Calculated properties

GAM gives BeO in P63/m a cell volume V of 103.8 Å³ and a number of formula units Z of 6.

r2SCAN meta-GGA predicts that Li2Ti4O9 in P-3c1 has a cell volume V of 301.5 Å³ and a number of formula units Z of 2.

DFT (PBEsol) predicts that trigonal Te in P3_221 has a cell volume V of 96.05 Å³ and a number of atoms in the cell of 3.

PBE+D3(BJ) predicts that rock-salt LaP in Fm-3m has a cell volume V (8 atoms) of 215.9 Å³.

PBE+D3(BJ) gives tetragonal BaF4Sn a cell volume V (Z = 2) of 211.1 Å³ and a volume per atom of 17.59 Å³.

r2SCAN meta-GGA predicts that trigonal cesium rubidium titanium fluoride CsRbTiF6 in P312 has a cell volume V of 202.6 Å³ and a number of formula units Z of 1.

r2SCAN meta-GGA gives orthorhombic intermetallic NaCaPt2Cd in Pmmn a cell volume V of 217.2 Å³ and a number of formula units Z of 2.

DFT (PBEsol) gives tetragonal barium iridium silicide BaIr2Si2 in I4/mmm a cell volume V (10 atoms) of 195.6 Å³ and a volume per atom of 19.56 Å³.

DFT (PBEsol) gives trigonal Hg2STe2Zn in P3m1 a cell volume V of 175.7 Å³ and a number of formula units Z of 1.

rVV10 gives monoclinic C28H22O2S4 in P2_1/c a cell volume V of 1181 Å³, a number of formula units Z of 2 and a volume per atom of 10.55 Å³.

vdW-DF3-opt2 predicts that orthorhombic Sb2Se3 in Pnma has a cell volume V (Z = 4) of 549.4 Å³.

DFT-LDA predicts that tetragonal intermetallic Hf2VRu in P4/mmm (remark: not the ground state; doubtful) has a cell volume V (Z = 1) of 65.23 Å³.

r2SCAN meta-GGA predicts that rhombohedral lead zirconium sulfide PbZr4S8 in R-3m has a cell volume V (hexagonal axes) of 979.7 Å³ and a number of atoms in the cell of 39.

DFT (PBE) predicts that Y2OTe2 in P-6m2 has a cell volume V of 139.8 Å³ and a number of formula units Z of 1.

r2SCAN+rVV10 gives monoclinic Ca6PoSe5 in C2/m a cell volume V of 651.6 Å³, a number of atoms in the cell of 24 and a volume per atom of 27.15 Å³.

MACE-MPA-0 (machine-learned potential) predicts that trigonal O6PtSSr in P312 has a cell volume V of 117.1 Å³ and a number of formula units Z of 1.